Calculated properties

trigonal Ag8Cu [P-3m1, #164] was studied in LAK, where its density of states N(E) averaged over approximately E_F ± 0.2 eV equals 0.257 states/eV per atom.